{"formula": "SrLaY2Se4", "sg": "P2/m, no. 10", "xc": "r2SCAN+rVV10", "Im ε_inter at ħω = 0.5 eV": 36, "Im ε_inter at ħω = 0.75 eV": 10, "Im ε_inter at ħω = 1 eV": 3.7, "Im ε_inter at ħω = 1.25 eV": 2.1, "Im ε_inter at ħω = 1.5 eV": 1.9, "Im ε_inter at ħω = 2 eV": 2.2}
{"formula": "EuRu2P2", "sg": "I4/mmm, no. 139", "xc": "hybrid DFT (HSE06)", "calculated energy gap [eV]": 0.00}
{"formula": "chalcopyrite CdGeAs2", "sg": "I-42d", "case": "Ni on Ge's site", "xc": "r2SCAN+rVV10 with HSE06 band edges", "zero-phonon line (ZPL) for hole capture at q = -1 [eV]": 0.30, "structural relaxation energy after a defect of charge -1 captures a hole [eV]": 0.06, "emission peak energy for radiative hole capture in charge state -1 [eV]": 0.25, "spectral width of the emission at T = 300 K (h⁺ capture, initial q = -1) [eV]": 0.13}
{"formula": "InTiF5", "sg": "Imm2, no. 44", "case": "(010)-oriented surface, 13.4 Å thin film", "xc": "HSE12", "surface EA [eV]": 5.01}
{"formula": "1L platinum diselenide supported on iridium (111)", "xc": "r2SCAN+rVV10", "rigid work of separation [J m-2]": 1.646, "interlayer distance [Å]": 2.319, "contact work function [eV]": 5.632, "ΔE_vac on adding the sheet [eV]": -0.538}
{"formula": "C26H24CuF2N4O8", "sg": "P-1, no. 2", "xc": "r2SCAN+rVV10", "nitrogen 2p occupation number per atom": 3.8, "N 2p-band center vs. VBM (occupied states) [eV]": -5.27, "hydrogen 1s occupation number per atom": 0.6, "H 1s-band center vs. VBM (occupied states) [eV]": -6.37, "copper 3d occupation number per atom": 9.3, "Cu 3d-band center vs. VBM (occupied states) [eV]": -1.98}
{"formula": "PdGeSe3", "sg": "C2/m, no. 12", "xc": "DFT (r2SCAN)", "r2SCAN-calculated gap in the absence of spin-orbit effects [eV]": 0.99}
{"formula": "CsHg2", "sg": "Imma, no. 74", "case": "spin-paired calculation", "xc": "DFT (r2SCAN)", "calculated density [g/cm3]": 7.72, "atomization energy per atom [eV atom⁻¹]": 0.83, "density of states at the Fermi level [per eV per atom]": 0.647}
{"formula": "Ca5Bi6O8Cl12", "sg": "Immm", "xc": "DFT (r2SCAN)", "energy above hull (E_hull) [meV atom⁻¹]": 0.0, "atomization energy per atom [eV atom⁻¹]": 4.09, "calculated density [g/cm3]": 4.97, "heat of formation with spin-orbit effects included [eV atom⁻¹]": -1.992}
{"formula": "Al4SnO7", "sg": "Pmn21, no. 31", "xc": "r2SCAN+rVV10", "formation enthalpy [eV atom⁻¹]": -2.91}
{"formula": "Mg6IrPt5", "sg": "Cmmm, no. 65", "xc": "DFT (r2SCAN)", "unscreened Drude plasma energy [eV]": 6.31, "minimum unscreened ħω_p over polarizations [eV]": 6.23, "energy of the lowest plasmon mode [eV]": 15.40, "plasmonic quality factor −ε1/ε2 at 633 nm": 0.68, "αs (opaque sample) [%]": 31, "VLT (10 nm film) [%]": 28}
{"formula": "Hf3Si2/gallium antimonide (110)", "xc": "DFT (r2SCAN)", "interfacial energy [J m-2]": 0.94}
{"formula": "hafnium oxysulfide (HfOS)", "sg": "P213, no. 198", "xc": "DFT (r2SCAN)", "calculated energy gap [eV]": 3.27}
{"formula": "TaV4W", "sg": "F-43m, no. 216", "xc": "DFT (r2SCAN)", "Fermi-level density of states [per eV per atom]": 0.24}
{"formula": "BaTiSe2S", "sg": "P4/mmm, no. 123", "xc": "r2SCAN+rVV10", "L* (CIELAB colour)": 79, "color coordinate a*": -6, "CIELAB yellow-blue coordinate b*": 15, "CIELAB chroma": 16}
{"formula": "phi-AgIn2", "xc": "DFT (r2SCAN)", "average on-site IFC (Ag) [N/m]": 61, "average on-site IFC (In) [N/m]": 45}